Task: estimate the r2SCAN result for the La-Mg-Ni compound La3Mg4Ni4 [Immm].
Answer: unit cell volume 462.4 Å³ and number of formula units Z 2

Q: What does r2SCAN give for the Ta-W compound TaW [Cmmm]?
A: The unit cell volume (4 atoms) is 67.13 Å³.

Task: estimate the r2SCAN+rVV10 result for BaSrLaIn5As6 [P3m1].
Answer: unit cell volume (14 atoms) 406.3 Å³

Task: estimate the r2SCAN result for MgAuSb (magnesium gold antimonide) [F-43m].
Answer: unit cell volume 271.8 Å³ and number of formula units Z 4